Computed values

Fe-langasite Sr₃Fe₃TaSi₂O₁₄ | derived from the RPA on the spins' coupling (on r2SCAN+U's orbitals) | energy gain of the best antiparallel spin arrangement over parallel alignment in the random phase approximation: 17 meV per magnetic atom
Co₂Mn₃O₈ (Pmn2₁) | derived from the RPA on the spins' coupling (on r2SCAN+U's orbitals) | energy gain of the best antiparallel spin arrangement over parallel alignment in the random phase approximation: 67 meV per magnetic atom
V₃Si₄O₁₀F₂ (C2/m) | derived from the RPA on the spins' coupling (on r2SCAN+U's orbitals) | energy gain of the best antiparallel spin arrangement over parallel alignment in the random phase approximation: 137 meV per magnetic atom